First-principles data

Within r²SCAN+rVV10, amorphous Al54Y32Sr14 oxide (remark: a learned potential made the glass; this method failed its lab check; its conductivities tend to be low) is found to have a Allen-Feldman thermal conductivity (100 K) of 0.421 W/(m K), a Allen-Feldman thermal conductivity (150 K) of 0.590 W/(m K), a Allen-Feldman thermal conductivity (200 K) of 0.711 W/(m K), a Allen-Feldman thermal conductivity (250 K) of 0.796 W/(m K), a Allen-Feldman thermal conductivity (400 K) of 0.935 W/(m K) and a Allen-Feldman thermal conductivity (500 K) of 0.978 W/(m K).

amorphous Al46Pb23Ge16Zr15 oxide was studied in r²SCAN+rVV10 (remark: a learned potential made the glass; this method failed its lab check; its conductivities tend to be low), where its Allen-Feldman thermal conductivity (100 K) equals 0.328 W/(m K), its Allen-Feldman thermal conductivity (150 K) equals 0.463 W/(m K), its Allen-Feldman thermal conductivity (200 K) equals 0.558 W/(m K), its Allen-Feldman thermal conductivity (250 K) equals 0.626 W/(m K), its Allen-Feldman thermal conductivity (400 K) equals 0.738 W/(m K) and its Allen-Feldman thermal conductivity (500 K) equals 0.774 W/(m K).

titanium lanthanum oxide glass (Ti0.52La0.48O1.76) was studied in r²SCAN+rVV10 (remark: a learned potential made the glass; this method failed its lab check; its conductivities tend to be low), where its Allen-Feldman thermal conductivity (600 K) equals 0.966 W/(m K).

Within r²SCAN+rVV10, yttrium aluminum hafnium oxide glass (Y0.47Al0.31Hf0.22O1.61) (remark: a learned potential made the glass; this method failed its lab check; its conductivities tend to be low) is found to have a Allen-Feldman thermal conductivity (100 K) of 0.419 W/(m K), a Allen-Feldman thermal conductivity (150 K) of 0.588 W/(m K), a Allen-Feldman thermal conductivity (200 K) of 0.712 W/(m K), a Allen-Feldman thermal conductivity (250 K) of 0.800 W/(m K), a Allen-Feldman thermal conductivity (400 K) of 0.942 W/(m K) and a Allen-Feldman thermal conductivity (500 K) of 0.985 W/(m K).

amorphous La50Pb19Hf17Bi14 oxide was studied in r²SCAN+rVV10 (remark: a learned potential made the glass; this method failed its lab check; its conductivities tend to be low), where its Allen-Feldman thermal conductivity (100 K) equals 0.336 W/(m K), its Allen-Feldman thermal conductivity (150 K) equals 0.442 W/(m K), its Allen-Feldman thermal conductivity (200 K) equals 0.514 W/(m K), its Allen-Feldman thermal conductivity (250 K) equals 0.561 W/(m K), its Allen-Feldman thermal conductivity (400 K) equals 0.631 W/(m K) and its Allen-Feldman thermal conductivity (500 K) equals 0.650 W/(m K).

amorphous Si10As5Te50S35 was studied in r²SCAN+rVV10 (remark: a learned potential made the glass; the alloy has partly unmixed; this method failed its lab check; its conductivities tend to be low), where its Allen-Feldman thermal conductivity (100 K) equals 0.125 W/(m K), its Allen-Feldman thermal conductivity (150 K) equals 0.132 W/(m K), its Allen-Feldman thermal conductivity (200 K) equals 0.134 W/(m K), its Allen-Feldman thermal conductivity (250 K) equals 0.136 W/(m K), its Allen-Feldman thermal conductivity (400 K) equals 0.138 W/(m K) and its Allen-Feldman thermal conductivity (500 K) equals 0.138 W/(m K).

Within r²SCAN+rVV10, SiB1.958N1.208 glass (mass density 2.443 g cm⁻³) (remark: a learned potential made the glass; this method failed its lab check; its conductivities tend to be low) is found to have a Allen-Feldman thermal conductivity (100 K) of 0.413 W/(m K), a Allen-Feldman thermal conductivity (150 K) of 0.642 W/(m K), a Allen-Feldman thermal conductivity (200 K) of 0.818 W/(m K), a Allen-Feldman thermal conductivity (250 K) of 0.950 W/(m K), a Allen-Feldman thermal conductivity (400 K) of 1.18 W/(m K) and a Allen-Feldman thermal conductivity (500 K) of 1.26 W/(m K).

Within r²SCAN+rVV10, S-Ge glass (44 at.% Ge, balance S) (remark: a learned potential made the glass; this method failed its lab check; its conductivities tend to be low) is found to have a Allen-Feldman thermal conductivity (600 K) of 0.253 W/(m K).

Al-Hf-Sr-O glass (cation ratio Al:Hf:Sr = 77:17:6) was studied in r²SCAN+rVV10 (remark: a learned potential made the glass; this method failed its lab check; its conductivities tend to be low), where its Allen-Feldman thermal conductivity (100 K) equals 0.420 W/(m K), its Allen-Feldman thermal conductivity (150 K) equals 0.654 W/(m K), its Allen-Feldman thermal conductivity (200 K) equals 0.840 W/(m K), its Allen-Feldman thermal conductivity (250 K) equals 0.980 W/(m K), its Allen-Feldman thermal conductivity (400 K) equals 1.22 W/(m K) and its Allen-Feldman thermal conductivity (500 K) equals 1.30 W/(m K).

Within r²SCAN+rVV10, tin indium silicon tungsten oxide glass (Sn0.56In0.24Si0.12W0.08O1.96) (remark: a learned potential made the glass; this method failed its lab check; its conductivities tend to be low) is found to have a Allen-Feldman thermal conductivity (100 K) of 0.383 W/(m K), a Allen-Feldman thermal conductivity (150 K) of 0.500 W/(m K), a Allen-Feldman thermal conductivity (200 K) of 0.580 W/(m K), a Allen-Feldman thermal conductivity (250 K) of 0.634 W/(m K), a Allen-Feldman thermal conductivity (400 K) of 0.721 W/(m K) and a Allen-Feldman thermal conductivity (500 K) of 0.747 W/(m K).

amorphous Ta74Al16Zr10 oxide was studied in r²SCAN+rVV10 (remark: a learned potential made the glass; this method failed its lab check; its conductivities tend to be low), where its Allen-Feldman thermal conductivity (100 K) equals 0.357 W/(m K), its Allen-Feldman thermal conductivity (150 K) equals 0.484 W/(m K), its Allen-Feldman thermal conductivity (200 K) equals 0.576 W/(m K), its Allen-Feldman thermal conductivity (250 K) equals 0.644 W/(m K), its Allen-Feldman thermal conductivity (400 K) equals 0.763 W/(m K) and its Allen-Feldman thermal conductivity (500 K) equals 0.803 W/(m K).

Within r²SCAN+rVV10, Si0.68Ca0.25Zr0.07O1.622N0.085 glass (remark: a learned potential made the glass; this method failed its lab check; its conductivities tend to be low) is found to have a Allen-Feldman thermal conductivity (100 K) of 0.423 W/(m K), a Allen-Feldman thermal conductivity (150 K) of 0.573 W/(m K), a Allen-Feldman thermal conductivity (200 K) of 0.673 W/(m K), a Allen-Feldman thermal conductivity (250 K) of 0.743 W/(m K), a Allen-Feldman thermal conductivity (400 K) of 0.866 W/(m K) and a Allen-Feldman thermal conductivity (500 K) of 0.911 W/(m K).

aluminum silicon calcium oxide glass (Al0.4Si0.4Ca0.2O1.6) was studied in r²SCAN+rVV10 (remark: a learned potential made the glass; this method failed its lab check; its conductivities tend to be low), where its Allen-Feldman thermal conductivity (600 K) equals 1.14 W/(m K).

Within r²SCAN+rVV10, Se-S-Ge glass (32 at.% S and 19 at.% Ge, balance Se) (remark: a learned potential made the glass; this method failed its lab check; its conductivities tend to be low) is found to have a Allen-Feldman thermal conductivity (100 K) of 0.114 W/(m K), a Allen-Feldman thermal conductivity (150 K) of 0.121 W/(m K), a Allen-Feldman thermal conductivity (200 K) of 0.124 W/(m K), a Allen-Feldman thermal conductivity (250 K) of 0.126 W/(m K), a Allen-Feldman thermal conductivity (400 K) of 0.128 W/(m K) and a Allen-Feldman thermal conductivity (500 K) of 0.128 W/(m K).

Within r²SCAN+rVV10, ITO glass (Sn:In = 68:32) (remark: a learned potential made the glass; this method failed its lab check; its conductivities tend to be low) is found to have a Allen-Feldman thermal conductivity (600 K) of 0.918 W/(m K).

Ta-Ti-O glass (cation ratio Ta:Ti = 87:13) was studied in r²SCAN+rVV10 (remark: a learned potential made the glass; this method failed its lab check; its conductivities tend to be low), where its Allen-Feldman thermal conductivity (600 K) equals 0.847 W/(m K).

Within r²SCAN+rVV10, Hf24.6Y12.3Al4.1O29.5N29.5 glass (remark: a learned potential made the glass; this method failed its lab check; its conductivities tend to be low) is found to have a Allen-Feldman thermal conductivity (100 K) of 0.404 W/(m K), a Allen-Feldman thermal conductivity (150 K) of 0.541 W/(m K), a Allen-Feldman thermal conductivity (200 K) of 0.644 W/(m K), a Allen-Feldman thermal conductivity (250 K) of 0.720 W/(m K), a Allen-Feldman thermal conductivity (400 K) of 0.843 W/(m K) and a Allen-Feldman thermal conductivity (500 K) of 0.881 W/(m K).

As-Se-Ge glass (36 at.% Se and 26 at.% Ge, balance As) was studied in r²SCAN+rVV10 (remark: a learned potential made the glass; this method failed its lab check; its conductivities tend to be low), where its Allen-Feldman thermal conductivity (100 K) equals 0.149 W/(m K), its Allen-Feldman thermal conductivity (150 K) equals 0.159 W/(m K), its Allen-Feldman thermal conductivity (200 K) equals 0.164 W/(m K), its Allen-Feldman thermal conductivity (250 K) equals 0.166 W/(m K), its Allen-Feldman thermal conductivity (400 K) equals 0.169 W/(m K) and its Allen-Feldman thermal conductivity (500 K) equals 0.170 W/(m K).

Within r²SCAN+rVV10, indium hafnium gallium zinc oxide glass (In0.37Hf0.25Ga0.2Zn0.18O1.535) (remark: a learned potential made the glass; this method failed its lab check; its conductivities tend to be low) is found to have a Allen-Feldman thermal conductivity (600 K) of 0.886 W/(m K).

Within r²SCAN+rVV10, niobium lanthanum oxide glass (Nb0.53La0.47O2.03) (remark: a learned potential made the glass; this method failed its lab check; its conductivities tend to be low) is found to have a Allen-Feldman thermal conductivity (100 K) of 0.375 W/(m K), a Allen-Feldman thermal conductivity (150 K) of 0.497 W/(m K), a Allen-Feldman thermal conductivity (200 K) of 0.584 W/(m K), a Allen-Feldman thermal conductivity (250 K) of 0.646 W/(m K), a Allen-Feldman thermal conductivity (400 K) of 0.747 W/(m K) and a Allen-Feldman thermal conductivity (500 K) of 0.778 W/(m K).

Within r²SCAN+rVV10, amorphous Ge50Sb13Si7S30 (remark: a learned potential made the glass; this method failed its lab check; its conductivities tend to be low) is found to have a Allen-Feldman thermal conductivity (600 K) of 0.235 W/(m K).

Within r²SCAN+rVV10, indium tin magnesium oxide glass (In0.66Sn0.2Mg0.14O1.53) (remark: a learned potential made the glass; this method failed its lab check; its conductivities tend to be low) is found to have a Allen-Feldman thermal conductivity (100 K) of 0.434 W/(m K), a Allen-Feldman thermal conductivity (150 K) of 0.578 W/(m K), a Allen-Feldman thermal conductivity (200 K) of 0.680 W/(m K), a Allen-Feldman thermal conductivity (250 K) of 0.750 W/(m K), a Allen-Feldman thermal conductivity (400 K) of 0.858 W/(m K) and a Allen-Feldman thermal conductivity (500 K) of 0.890 W/(m K).

Within r²SCAN+rVV10, Se-Te-Ge glass (27 at.% Te and 25 at.% Ge, balance Se) (remark: a learned potential made the glass; this method failed its lab check; its conductivities tend to be low) is found to have a Allen-Feldman thermal conductivity (100 K) of 0.110 W/(m K), a Allen-Feldman thermal conductivity (150 K) of 0.116 W/(m K), a Allen-Feldman thermal conductivity (200 K) of 0.119 W/(m K), a Allen-Feldman thermal conductivity (250 K) of 0.120 W/(m K), a Allen-Feldman thermal conductivity (400 K) of 0.121 W/(m K) and a Allen-Feldman thermal conductivity (500 K) of 0.122 W/(m K).

amorphous Ga29Sn28In22Zn21 oxide was studied in r²SCAN+rVV10 (remark: a learned potential made the glass; this method failed its lab check; its conductivities tend to be low), where its Allen-Feldman thermal conductivity (100 K) equals 0.448 W/(m K), its Allen-Feldman thermal conductivity (150 K) equals 0.590 W/(m K), its Allen-Feldman thermal conductivity (200 K) equals 0.685 W/(m K), its Allen-Feldman thermal conductivity (250 K) equals 0.751 W/(m K), its Allen-Feldman thermal conductivity (400 K) equals 0.852 W/(m K) and its Allen-Feldman thermal conductivity (500 K) equals 0.882 W/(m K).